Computed values

Ba3CeRe2N8 (P-3m1) by r2SCAN shifted to the HSE06 gap -> computed absorption onset energy minus bandgap 0.14 eV, direct optical absorption onset E_onset at 10 μm⁻¹ 2.54 eV, α_direct at λ = 589 nm 0.00 per μm, theoretical maximum power conversion efficiency of a 0.5 μm thick solar cell from direct absorption 12.7 %
AuGeTe (P1) by r2SCAN+rVV10 -> reflectance at 450 nm 47 %, reflectance at 550 nm 47 %, reflectance at 633 nm 49 %, reflectance at 650 nm 49 %
CrIrO6 (R-3) by r²SCAN -> volumetric mass density 6.74 g cm⁻³, formation energy with respect to competing phases 243 meV atom⁻¹, cohesion energy 4.41 eV atom⁻¹, total DOS at the Fermi energy 0.67 per eV per atom
molybdenum sulfide selenide (P-3m1) by r2SCAN with spin–orbit coupling (remark: The undoped crystal's own electrons and holes change the coefficient by 10 μV/K or more up to 10¹⁹ per cm³ at 900 K, and the second set's often at heavier doping and lower temperature too. Those values hang on the gap, and on giving electrons and holes the same relaxation time. r2SCAN usually makes a gap too narrow. HSE06 gives these bands a gap of 1.29 eV) -> a-axis electrical conductivity per relaxation time σ/τ of the undoped material at 600 K 0.0029 ×10¹⁸ per Ω m s, a-axis electrical conductivity per relaxation time σ/τ of the undoped material at 900 K 0.084 ×10¹⁸ per Ω m s, intrinsic σ/τ along c at 600 K 0.0013 ×10¹⁸ per Ω m s, intrinsic σ/τ along c at 900 K 0.031 ×10¹⁸ per Ω m s
La4RuBi2 (I4/mmm) by r2SCAN+rVV10 -> mean atoms-in-molecules (AIM) basin volume for La 26.3 Å3, mean atoms-in-molecules (AIM) basin volume for Ru 25.3 Å3, mean atoms-in-molecules (AIM) basin volume for Bi 52.4 Å3
Ge7SbO15F(112) surface (P1) by r²SCAN -> surface energy per unit area 0.59 J/m²
Sc5Rh6Sn (Immm) by r²SCAN -> mean atoms-in-molecules (AIM) basin volume for Sc 10.0 Å3, mean atoms-in-molecules (AIM) basin volume for Rh 21.7 Å3, mean atoms-in-molecules (AIM) basin volume for Sn 17.7 Å3
Sn0.167Mg2.833N2 (Ia-3), random substitutional alloy by HSE06 (remark: The cell didn't keep the structure that is given, since the atoms of one kind of site moved 0.27 Å together, so its values are those of a distorted form) -> computed bandgap energy 1.20 eV